First-principles data

formula  symmetry  system  theory  remark  result  measured
KNaTeO3·3H2O  #159  -  DFT-r2SCAN  without LO-TO splitting  highest optical phonon frequency at Γ 3420 1/cm  -
SnZnAsSb  #9  -  PET-MAD-S 1.6 (machine-learned potential)  -  compression modulus 51 GPa  -
Mo6TaZr  #38  -  DFT-HSE06  doubtful  DOS within ~0.2 eV of E_F 0.484 states/eV per atom  -
AlCu4  #198  -  r2SCAN with spin–orbit coupling  The undoped crystal's own electrons and holes change the coefficient by 10 μV/K or more up to 10²¹ per cm³ at 300 K, up to 10²¹ at 600 K and up to 10²¹ at 900 K, and the second set's often at heavier doping and lower temperature too. Those values hang on the overlap, and on giving electrons and holes the same relaxation time. r2SCAN can close a real gap. HSE06 gives these bands no gap  Seebeck coefficient S (undoped, DOS scattering, 300 K) -24 μV/K; Seebeck coefficient S (undoped, DOS scattering, 600 K) -34 μV/K; Seebeck coefficient S (undoped, DOS scattering, 900 K) -39 μV/K  -
HfPdZn  P-62m  -  DFT-r2SCAN  -  nearest-neighbour Pd–Zn distance 2.58 Å; nearest-neighbour Hf–Pd distance 2.78 Å  -
SnO2  P42/mnm  Cr migration by the interstitial mechanism, rutile, charge +3, unpaired electrons: 3  DFT-r2SCAN  By the program's test, r2SCAN's top is a crossing of two electronic states, and not a smooth saddle  migration energy barrier along the [0 0 1] direction 1.75 eV; upper limit of the migration energy for three-dimensional diffusion 2.55 eV  -
UGaCl6  #12  -  r2SCAN+rVV10  -  maximum sphere-projected spin moment 1.12 μ_B  -
Pd3Ti on amorphous ZrO2  -  -  DFT-r2SCAN  a learned potential made the glass; this method failed a lab check: effective work function on HfO₂  eWF 4.23 eV  -
zinc-blende Si0.5Ge0.5  #216  interstitial H atom neighboring an As-on-Si substitution, an ordered alloy  DFT-r2SCAN  As_Si–H_i(0) can rearrange into a lower defect; As_Si–H_i can rearrange into a lower defect  pairing energy (isolated defects minus complex) for (As_Si-H_i)^{0} from As_Si^{+} + H_i^{-} 0.45 eV  -
Mo5TiGe2  #115  -  MS-B86bl  -  formation enthalpy -0.31 eV atom⁻¹  -
WTiB2  #26  -  MS-PBEl  doubtful: it includes the strain energy of another functional's geometry  formation enthalpy -0.76 eV atom⁻¹  -
AlGaCu2Se4  #82  mobile electrons  r2SCAN with spin–orbit coupling  -  Seebeck coefficient (1e+18 cm⁻³ doping, 900 K) -387 μV/K; Seebeck coefficient (1e+19 cm⁻³ doping, 900 K) -206 μV/K; Seebeck coefficient (1e+20 cm⁻³ doping, 900 K) -100 μV/K  -
Ta4ScC5  #166  -  DFT-r2SCAN  -  lightness (L*) 67; CIE a* 8; b* 2; CIELAB chroma C* 8  -
CdI2-type PtO2  -  -  r2SCAN+rVV10  -  average on-site force constant of Pt 684 N/m; average on-site force constant of O 286 N/m  -
rhombohedral PdCoO2(0001)/rhombohedral SrSn2As2(0001)  -  -  r2SCAN+rVV10  -  W_sep 2.59 J/m2; minimum atom–atom distance between film and substrate 2.48 Å; ΔΦ (PdCoO2 relative to SrSn2As2) 0.73 eV  -
In2Rh4NiFe  #123  -  r2SCAN with spin–orbit coupling  -  Fe orbital magnetic moment (spin quantization axis along c) 0.055 μ_B; Ni orbital magnetic moment (spin quantization axis along c) 0.081 μ_B; Rh orbital magnetic moment (spin quantization axis along c) 0.028 μ_B; orbital moment of Fe for a-axis magnetisation 0.053 μ_B; orbital moment of Ni for a-axis magnetisation 0.073 μ_B; orbital moment of Rh for a-axis magnetisation 0.026 μ_B  -
Al2SiTe  #122  vacant Al site  r2SCAN+rVV10 with HSE06 band edges  -  transition level (+/−) above E_v 0.44 eV; transition level (+/−) below E_c 1.14 eV; double acceptor level (−/2−) above E_v 1.23 eV; double acceptor level (−/2−) below E_c 0.35 eV  -
GaAu2Ti3  #123  -  DFT-r2SCAN  -  Ti 3d projected DOS at the Fermi level (states/eV per Ti atom) 0.85; Au 5d projected DOS at the Fermi level (states/eV per Au atom) 0.12; Ga 4s projected DOS at the Fermi level (states/eV per Ga atom) 0.015; Ga 4p projected DOS at the Fermi level (states/eV per Ga atom) 0.13  -
SnFeCu2S4  #111  -  DFT-r2SCAN  -  nearest-neighbour Cu–S distance 2.30 Å; nearest-neighbour Fe–S distance 2.31 Å; nearest-neighbour Sn–S distance 2.45 Å  -
Y3Si2O8Cl  #62  (010)-oriented surface, outermost layer half a layer of YCl, subsurface O, from the bulk band edges  DFT-HSE06  -  E_vac − E_CBM 0.79 eV  -
FeBiO3  #167  -  DFT-r2SCAN  -  largest on-site spin moment 4.148 μ_B; 50th-percentile optical transition energy 4.637 eV  FeBiO3 (perovskite, R3c): ordered moment = 3.7 μB (for Fe, neutron diffraction)
Cu2InAlSe2S2  P1  holes  r2SCAN with spin–orbit coupling  The undoped crystal's own electrons and holes change the coefficient by 10 μV/K or more up to 10¹⁸ per cm³ at 900 K, and the second set's often at heavier doping and lower temperature too. Those values hang on the gap, and on giving electrons and holes the same relaxation time. r2SCAN usually makes a gap too narrow. HSE06 gives these bands a gap of 1.71 eV  Seebeck coefficient (1e+18 cm⁻³ doping, 300 K) 550 μV/K; Seebeck coefficient (1e+19 cm⁻³ doping, 300 K) 355 μV/K; Seebeck coefficient (1e+20 cm⁻³ doping, 300 K) 183 μV/K; Seebeck coefficient (1e+21 cm⁻³ doping, 300 K) 90 μV/K  -
LiSi2N3  #36  -  DFT-r2SCAN  -  frequency of the strongest IR mode 813 1/cm; maximum IR mode intensity 1467 km/mol; summed IR intensity ΣI_IR 6853 km/mol; highest infrared-active longitudinal optical mode frequency 1224 1/cm  -
MoNa2F5  #15  -  r2SCAN+U  -  formation enthalpy -2.92 eV atom⁻¹  -